First-principles data

| Compound | Symmetry | Case | Theory | E_f [eV atom⁻¹] |
|---|---|---|---|---|
| Al2AsP | Pmmn | 4 + 4 superlattice | PET-OMAD-S (machine-learned potential) | -0.30 |